With r²SCAN with HSE06 band edges, we obtain for substitutional fluorine on the oxygen site (F_O) in strontium metavanadate (C2/m) (site multiplicity 4, Wyckoff letter i, coordinates 0.32, 0, 0.85) (remark: The perfect crystal gains by a distortion that a defect or a carrier set off in another calculation, so it is probably unstable at 0 K, and these numbers are for the undistorted form) a (0/+) CTL above the VBM of 2.48 eV and a (0/+) CTL below the CBM of 1.52 eV.